Simulation summary

| compound | space group | theory | vL (polycrystal) [km s⁻¹] | transverse elastic wave velocity in the polycrystal [km s⁻¹] | Debye temperature from elastic constants [K] |
|---|---|---|---|---|---|
| monoclinic Sr8PtAu | C2/m | DFT (PBEsol) | 2.451 | 1.303 | 122.1 |
| Pd6AlIn | Fm-3m | SevenNet-0 (machine-learned potential) | 4.556 | 1.973 | 264.5 |
| cubic GeHf5N8 | F-43m | PET-OMAD-S (machine-learned potential) | 5.857 | 3.114 | 446.4 |
| orthorhombic FeMnPtAu5 | Pmm2 | DFT (PBEsol) | 3.595 | 1.465 | 196.8 |